Simulation summary

CsCl-type LaIn (Pm-3m) / anisotropic Eliashberg theory in r2SCAN / anisotropic Eliashberg Tc (r2SCAN, with any spin-orbit correction): 0.0 K